First-principles data

## Ru2WSi (P4/mmm), (001) surface
r2SCAN results
surface energy γ: 2.63 J m-2

## SiB4As3 (P-43m), (111) surface
r2SCAN results
surface energy γ: 1.62 J m-2

## Ti₃Se(010) surface (No. 63), slab thickness = 14.1 Å
HSE06 results
remark: doubtful: it includes the strain energy of another functional's geometry
surface energy γ: 2.18 J m-2

## Al₃FeCu₁₂S₁₆(100) surface (No. 217)
r2SCAN results
surface energy γ: 0.83 J m-2